First-principles data

ordered Ba0.25Ca0.75Mg2 (R3m, #160) by r2SCAN meta-GGA -> absorption of a small sphere in water (400 to 700 nm) 31 μm²/μm³, absorption of a small sphere in water (700 to 1350 nm) 2.9 μm²/μm³
SrNi2Si2 (I4/mmm, #139) by MS0 -> density of states within about 0.2 eV of the Fermi level 0.568 states/eV per atom